DFT results

Crystal, Symmetry, System, Theory, Remark, Result
PtBr2Cl2, Cmmm, -, DFT-HSE06, -, computed bandgap 1.58 eV
beta-tin, -, -, DFT-r2SCAN, -, width of the hyperbolic energy window 0.00 eV; C* 1; lightness index L* 93.8; CIELAB a* -1; b* -1; plasma energy (minimum over polarisation directions) 8.53 eV
SrSiN2, P21/c, -, r2SCAN+rVV10, -, rigidity modulus 39 GPa; E 104 GPa
Sr2InTeO6, P21/c, -, DFT-HSE06, -, computed E_g^SOC 0.00 eV
gadolinium oxychloride, P4/nmm, uniaxial [001] strain of +1.5%, DFT-PBEsol, -, maximum site-projected spin moment 6.780 μ_B; E(ε) − E(0) 0.569 meV per atom; applied uniaxial stress (σ > 0 for tension) 0.827 GPa
AgAlTe2, I-42d, "neutral Te vacancy, Te-rich", r2SCAN+rVV10, -, formation energy before relaxation 4.06 eV; total magnetic moment change ΔM 0.0 μ_B
Nb3Se4S2, P3m1, -, DFT-HSE06, -, computed bandgap 0.00 eV
Co(BF4)F, C2/c, "(110) surface plane, top layer F, then BF", r2SCAN+U, -, computed surface band gap 3.73 eV
MgCd3O4, Pmmm, -, AM05, -, DOS within ~0.2 eV of E_F 0.085 states/eV per atom
Mg3Te2Se, Cc, "iodine dopant on a tellurium site, 4a (0.39, 0.25, 0.64)", DFT-HSE06, -, ε(+1/0) − E_v 3.15 eV; donor ionization energy (+1/0) 0.06 eV
FePd5Te, P4/mmm, -, DFT-r2SCAN, -, volume scaling exponent of the magnetic moment 0.29; bulk modulus −V(∂P/∂V) 146 GPa
Ca2Ag2Sn, C2/c, -, DFT-r2SCAN, -, interband imaginary permittivity ε″ at 0.5 eV 30; interband imaginary permittivity ε″ at 0.75 eV 39; interband imaginary permittivity ε″ at 1 eV 46; interband imaginary permittivity ε″ at 1.25 eV 41; interband imaginary permittivity ε″ at 1.5 eV 29; interband imaginary permittivity ε″ at 2 eV 19
ErMnNi4, F-43m, dilute Cu solute, DFT-r2SCAN, it replaces Ni; with a chemical potential of -0.27 eV for the replaced atom, solution enthalpy referenced to the pure solute element -0.05 eV
WMo3Se4S4, P3m1, -, r2SCAN+rVV10, -, dE_g/dP -22.3 meV/GPa; computed ∂E_g/∂(ln V) 0.89 eV; computed hydrostatic deformation potential of the lowest direct gap (dE/d ln V) -1.84 eV; bulk modulus −V(∂P/∂V) 39.9 GPa
In(IO3)2(OH)·H2O, P-1, -, DFT-HSE06, -, computed minimum direct band gap 5.16 eV; computed E_g^SOC 4.94 eV; computed E_g^dir (with SOC) 5.11 eV
barium cyanamide, Pnma, -, DD-r2SCANH with spin-orbit coupling, -, offset of the lowest direct gap above the band gap computed with DD-r²SCANH 0.06 eV
ScZr2NiAu2Al3, Amm2, -, DFT-r2SCAN, -, d_NN(Ni–Al) 2.55 angstrom; d_NN(Au–Al) 2.64 angstrom; d_NN(Zr–Ni) 2.69 angstrom; d_NN(Sc–Ni) 2.73 angstrom
yttrium oxysulfate, C2/c, "(001) surface plane, top layer Y, then O, from the bulk band edges", DFT-r2SCAN, -, surface ionization potential (IP) 5.74 eV
Na2NpCl5, Cmcm, -, r2SCAN+U, -, net magnetic moment μ 0.50 μB/atom
Ba2RhOF6, Cc, -, DFT-r2SCAN, -, Ba 5p orbital occupancy per atom 5.9; occupied Ba 5p band center relative to the valence band maximum -10.50 eV; Rh 4d orbital occupancy per atom 6.8; occupied Rh 4d band center relative to the valence band maximum -3.20 eV; O 2p orbital occupancy per atom 4.8; occupied O 2p band center relative to the valence band maximum -3.58 eV
Ba8In8O19, Cm, "missing oxygen atom, Wyckoff site 4b, x = 0.22, y = 0.11, z = 0.26", r2SCAN with HSE06 band edges, "further charges may be stable; Its formation energy is below zero at every Fermi level, so either the crystal takes up this defect in bulk, or a competing phase that would limit it isn't listed", emission bandwidth at 300 K for electron capture by a center of charge +1 0.49 eV
ZrMoS2Te2, P-6m2, -, rVV10, -, wavenumber of the lowest-lying optical phonon at the Brillouin zone centre (negative if imaginary) 24.56 cm⁻¹
CrNbO5, P4/n, -, r2SCAN+U+rVV10, -, E_form -2.27 eV atom⁻¹
CaZnO2, Pnma, holes, r2SCAN + spin-orbit coupling, -, peak relaxation-time-normalized power factor at 300 K 26 ×10¹⁰ W/(m K² s); peak relaxation-time-normalized power factor at 600 K 51 ×10¹⁰ W/(m K² s); peak relaxation-time-normalized power factor at 900 K 65 ×10¹⁰ W/(m K² s)